Computed values

Q: What does Boltzmann equation in r2SCAN+U, with Sn's mass set to 47.9 give for LiNiSnO4 (Imma) (temperature: 300, mass of: Sn, mass: 47.9)?
A: The average phonon linewidth-to-frequency ratio at 300 K from the r2SCAN+U Boltzmann transport equation with the mass of one element modified is 2.21 %, the coherence fraction κC/κL at 300 K (r2SCAN+U, BTE, one element's mass changed) is 5.09 %, the relative contribution of four-phonon processes to the scattering of heat-carrying modes at 300 K, from the r²SCAN+U Boltzmann transport equation with the atomic mass of one element modified is 6.9 % and the κ-weighted median phonon MFP at 300 K with mass substitution on one element (Boltzmann transport, r2SCAN with Hubbard U) is 36.0 nm.

Task: estimate the DFT-r2SCAN result for Cr4Si7Zr4 (I4/mmm, No. 139).
Answer: maximum spin moment within an atomic sphere 2.01 μ_B and altermagnetic stabilisation energy, min E_other − min EAM -55 meV per magnetic atom

Task: estimate the DFT-r2SCAN result for MnPt2Au (P4/mmm).
Answer: bulk modulus K 196 GPa

Task: estimate the r2SCAN+rVV10 result for KRb2Te4U (P2/m, No. 10).
Answer: average QTAIM charge of Rb 0.78 e, average QTAIM charge of K 0.77 e, average QTAIM charge of U 1.79 e and average QTAIM charge of Te -1.03 e